Task: estimate the r²SCAN result for Zn3(AsO4)2 (P21/c).
Answer: hole effective mass at 18° from the normal to the bc plane 6.3 mₑ, effective mass of holes in the b direction 7.1 mₑ and hole mass 18° off the c-axis 20 mₑ

Task: estimate the r²SCAN+rVV10 result for Cs3Bi3SnS8 (R-3m).
Answer: in-plane (ab) hole effective mass 1.3 mₑ and c-axis hole effective mass 3.4 mₑ

Task: estimate the r²SCAN result for CaSnF6 (P312).
Answer: in-plane (ab) hole effective mass 34 mₑ and c-axis hole effective mass 42 mₑ

Task: estimate the r²SCAN result for Li2TlCuCl4 (Cmcm, No. 63).
Answer: effective mass of holes in the b direction 0.91 mₑ, hole effective mass along the a axis 1.6 mₑ and c-axis hole effective mass 3.6 mₑ